First-principles data

Task: estimate the r²SCAN+rVV10 result for monoclinic KTlPbS2 (C2/m).
Answer: NN Pb–S separation 2.63 Å, NN Tl–S separation 2.70 Å and NN K–S separation 3.05 Å

Task: estimate the r²SCAN+U result for YMn4Am3O12 (Pm).
Answer: yttrium electric field gradient (Vzz) -6.84 ×10²¹ V/m² and asymmetry parameter of the electric field gradient at Y 0.73